Crystal	Space group	Case	Functional	Cleavage energy [meV/Å²]	Mean in-plane tensile surface stress [N/m]
HfS3	P21/m	(001) surface, ending in 2 S over Hf	r²SCAN+rVV10	21.4	0.0